Compound  Space group  Functional  Result
ordered FrAg₂CuTe₁.₅S₀.₅  Cm  DFT-PBEsol  volume of the conventional unit cell (24 atoms) 835.6 Å³
CdCoS₂  R3m  optB88-vdW  unit cell volume (hexagonal axes, 12 atoms) 250.6 Å³; volume per atom 20.88 Å³